Computed values

formula & space group & functional & result \\
\hline
alpha-PbO2 & - & MACE-MPA-0 (machine-learned potential) & unit cell volume 172.8 Å³; number of atoms in the cell 12 \\
Cs2HgRu(CN)6 & Fm-3m & r²SCAN & unit cell volume (Z = 4) 1358 Å³ \\
tetragonal PtNi8Si4B2 & I-42m, tetragonal & r²SCAN & unit cell volume (30 atoms) 315.0 Å³; volume per atom 10.50 Å³ \\
hexagonal PtMgP & P-6m2, hexagonal & SCAN & unit cell volume 50.22 Å³; number of formula units Z 1; volume per atom 16.74 Å³ \\
monoclinic HgYbK2F6 & C2, monoclinic & r²SCAN & unit cell volume (20 atoms) 365.0 Å³ \\
tetragonal SnMnSr2O6 & I4/m, tetragonal & HSE & unit cell volume 239.7 Å³; number of atoms in the cell 20 \\
rhombohedral Bi2TeSe2 & R3m, rhombohedral & r²SCAN & unit cell volume (hexagonal axes) 483.4 Å³; number of formula units Z 3 \\
orthorhombic TaBiTe4 & Pmn21, orthorhombic & GGA-PBEsol & unit cell volume (12 atoms) 368.7 Å³ \\
cubic NaLi3 & Fm-3m, cubic & MACE-MPA-0 (machine-learned potential) & unit cell volume 385.4 Å³; number of formula units Z 4; volume per atom 24.09 Å³ \\
tetragonal Be2NiMnP & P4/nmm, tetragonal & r2SCAN+rVV10 & unit cell volume (10 atoms) 105.3 Å³ \\
monoclinic In4Sc2Te3S5 & Pm, monoclinic & r2SCAN+D3(BJ) & unit cell volume 387.4 Å³; number of atoms in the cell 14 \\
hexagonal GaB2N3 & P-6m2, hexagonal & rev-vdW-DF2 & unit cell volume (12 atoms) 131.1 Å³ \\
monoclinic NpGa2TlBr6 & P21/c, monoclinic & r2SCAN+U & unit cell volume 704.6 Å³; number of atoms in the cell 20 \\
orthorhombic ordered Ta1.5Nb0.5Ni & Amm2, orthorhombic & GGA-PBEsol & unit cell volume (12 atoms) 181.5 Å³ \\
KInTe2 & I4/mcm & MACE-MPA-0 (machine-learned potential) & unit cell volume (Z = 4) 593.9 Å³ \\
Ba2Zn2SiSn & P-6m2 & r²SCAN & unit cell volume 176.4 Å³; number of formula units Z 1 \\